Calculations on ordered CaMgAu<sub>2</sub>Al<sub>0.5</sub>Ga<sub>0.5</sub> in C222, no. 21 ((010) biaxial strain, ε = -3%) with r²SCAN yield an average volume per atom of 20.5 A^3/atom.